Computed values

Q: What does DFT-PBEsol give for tetragonal YC2 (I4/mmm)?
A: The volume of the conventional unit cell is 80.76 Å³, the number of atoms in the cell is 6 and the volume per atom is 13.46 Å³.

Q: What does DFT-PBEsol give for ordered AlAs0.5Sb0.5 (Pmc21)?
A: The volume of the conventional unit cell (8 atoms) is 207.7 Å³.

Task: estimate the DFT-PBE result for SnTiCa2O6 (Amm2).
Answer: volume of the conventional unit cell 260.0 Å³, number of atoms in the cell 20 and volume per atom 13.00 Å³

Q: What does DFT-r2SCAN give for Sr2Cu2IrO5 (Cmmm)?
A: The volume of the conventional unit cell (20 atoms) is 272.4 Å³.

Q: What does PET-OMat-S (machine-learned potential) give for ZrSrC4 (C2/m)?
A: The volume of the conventional unit cell (Z = 2) is 170.6 Å³.

Q: What does DFT-HSE06 give for V5Fe (P4/mmm)?
A: The volume of the conventional unit cell is 74.39 Å³ and the number of atoms in the cell is 6.

Q: What does DFT-r2SCAN give for ZnNi2Mn2 (I4mm)?
A: The volume of the conventional unit cell (10 atoms) is 126.6 Å³.

Q: What does DFT-r2SCAN give for ScSbO4 (P2/c)?
A: The volume of the conventional unit cell (Z = 2) is 139.9 Å³.

Q: What does r2SCAN+rVV10 give for ZnLaSiSb (Cmcm)?
A: The volume of the conventional unit cell is 427.5 Å³, the number of atoms in the cell is 16 and the volume per atom is 26.72 Å³.

Q: What does PET-OMAD-S+D3(BJ) (machine-learned potential) give for Ga5Al2As5Sb2 (R3m)?
A: The volume of the conventional unit cell (hexagonal axes, 42 atoms) is 993.0 Å³ and the volume per atom is 23.64 Å³.

Q: What does DFT-PBEsol give for Al2Cu4AgNi (R3m)?
A: The volume of the conventional unit cell (hexagonal axes, Z = 3) is 300.8 Å³ and the volume per atom is 12.53 Å³.

Q: What does DFT-PBE give for Ga2InBN4 (P3m1)?
A: The volume of the conventional unit cell is 90.97 Å³, the number of formula units Z is 1 and the volume per atom is 11.37 Å³.

Q: What does PBE0+SOC give for Au2MgSiTe4 (I-4)?
A: The volume of the conventional unit cell (16 atoms) is 485.1 Å³ and the volume per atom is 30.32 Å³.

Task: estimate the DFT-PBEsol result for Fe5La (P6/mmm).
Answer: volume of the conventional unit cell 85.70 Å³ and number of formula units Z 1

Q: What does DFT-PBEsol give for Al4CuTi2 (R3m)?
A: The volume of the conventional unit cell (hexagonal axes, 21 atoms) is 324.9 Å³ and the volume per atom is 15.47 Å³.

Q: What does DFT-PBE give for wurtzite MgTe?
A: The volume of the conventional unit cell (4 atoms) is 137.5 Å³.